DFT results

[r²SCAN+rVV10] sphalerite zinc selenide: cell volume = 179.5 Å³, number of atoms in the cell = 8
[r²SCAN+U+rVV10] LiMn3Al2O6(OH)6 (C2/m): cell volume = 414.7 Å³, number of formula units Z = 2, volume per atom = 8.640 Å³
[optB88-vdW] VO (vanadium monoxide) (P4/nmm, No. 129): volume of the unit cell = 35.94 Å³, number of formula units Z = 2, volume per atom = 8.985 Å³
[DFT (LDA)] Pb2TiNbO6 (P4/mmm, No. 123): cell volume (Z = 1) = 123.4 Å³
[DFT-PBE] ZrTaSi2 (Pmmn, No. 59): unit cell volume (8 atoms) = 137.4 Å³
[DFT (r2SCAN)] Sr2GdIrO6 (C2/m, No. 12): unit cell volume = 280.0 Å³, number of formula units Z = 2
[hybrid DFT (HSE06)] ZrMn4Cu (F-43m): volume of the unit cell = 300.4 Å³, number of formula units Z = 4
[PET-OMat-S (machine-learned potential)] BaAs (P-1, No. 2): volume of the unit cell = 137.5 Å³, number of formula units Z = 2
[revTPSS] rock-salt ScBi (Fm-3m): cell volume V (Z = 4) = 213.1 Å³
[r²SCAN+U] Ca2VO4 (Pbam): unit cell volume = 166.5 Å³, number of atoms in the cell = 14
[PET-MAD-S 1.6+D3(BJ) (machine-learned potential)] GeHfSiN4 (P21/m, No. 11): volume of the unit cell = 178.7 Å³, number of atoms in the cell = 14
[r²SCAN+rVV10] Rh5InAs2 (Pbam, No. 55): unit cell volume (16 atoms) = 247.4 Å³